Formula & Symmetry & Theory & Result \\
\hline
SiO2(100) (P41212)/orthorhombic Zn2SnO4(010) [spinel (110)] & - & r2SCAN+rVV10 & shortest distance across 1.59 Å \\
CsCdP & P63/mmc & LDA & lowest optical phonon at the zone centre (negative if imaginary) 43.91 cm⁻¹ \\
K2FeNiCl6 & C2, No. 5 & HSE06 & calculated band gap 2.2 eV \\
Ga3PSb2 & P3m1, No. 156 & GGA-PBEsol & volume 26 Å³ per atom \\